RuPo2 [No. 60] | r²SCAN+rVV10 | shear modulus of elasticity: 62 GPa | elastic modulus: 154 GPa